Calculated properties

Crystal  Space group  Method  Result
ilmenite FeTiO3  -  r²SCANh  volume of the unit cell (hexagonal axes) 312.3 Å³; number of atoms in the cell 30
CsErZnTe3  Cmcm  BEEF-vdW  volume of the unit cell 908.2 Å³; number of atoms in the cell 24; volume per atom 37.84 Å³
Al3BN2Sb2  Cm  r2SCAN  volume of the unit cell (Z = 2) 255.6 Å³
Na3DyCl6  C2  r²SCAN+rVV10  volume of the unit cell (Z = 2) 514.8 Å³
PdAuSb2  P-3m1  r2SCAN  volume of the unit cell 88.92 Å³; number of atoms in the cell 4
Tl3SCl  C2/m  r²SCAN+rVV10  volume of the unit cell 596.2 Å³; number of formula units Z 4
BiPO4  Cmcm  r2SCAN  volume of the unit cell (Z = 4) 342.7 Å³
Ti3TaSn2  P-3m1  SevenNet-l3i5 (machine-learned potential)  volume of the unit cell 111.1 Å³; number of atoms in the cell 6; volume per atom 18.51 Å³
Be2Zn6S6TeSe  Pm  PBEsol  volume of the unit cell 310.1 Å³; number of atoms in the cell 16
AlAc4Te3  Pm-3m  r²SCAN+rVV10  volume of the unit cell 298.6 Å³; number of formula units Z 1; volume per atom 37.32 Å³
SrAg2Zn  R3m  r2SCAN  volume of the unit cell (hexagonal axes, 12 atoms) 292.4 Å³
Hf12AgC8S8  R-3m  r2SCAN  volume of the unit cell (hexagonal axes) 1429 Å³; number of atoms in the cell 87
Hg4PbTe5  R-3m  r2SCAN  volume of the unit cell (hexagonal axes) 884.7 Å³; number of atoms in the cell 30
BiAuS2  Fd-3m  r²SCAN+D4  volume of the unit cell 1379 Å³; number of atoms in the cell 64; volume per atom 21.55 Å³
RhPdAgSn  F-43m  r2SCAN  volume of the unit cell (Z = 4) 260.3 Å³
Re2AlGaSi2  P4mm  HSE06  volume of the unit cell (6 atoms) 80.45 Å³; volume per atom 13.41 Å³
Zr2GaBi2Sb  P-4m2  r2SCAN  volume of the unit cell 142.3 Å³; number of formula units Z 1
Al2GeSiO7  Cm  MACE-MPA-0+D3(BJ) (machine-learned potential)  volume of the unit cell 233.0 Å³; number of atoms in the cell 22
KCu6As3  Cm  PBEsol  volume of the unit cell 737.2 Å³; number of atoms in the cell 40
Ge3Si  Pmma  Tersoff (force field)  volume of the unit cell 175.5 Å³; number of formula units Z 2
D019 Fe3Ge  -  r2SCAN  volume of the unit cell (Z = 2) 97.84 Å³
PaMnSi2  Pnma  r2SCAN  volume of the unit cell 270.2 Å³; number of atoms in the cell 16
Ga7AlN8  R3m  PET-OMAD-S (machine-learned potential)  volume of the unit cell (hexagonal axes) 541.0 Å³; number of formula units Z 3
Co3NiCu2  Cm  PBE  volume of the unit cell (Z = 2) 135.1 Å³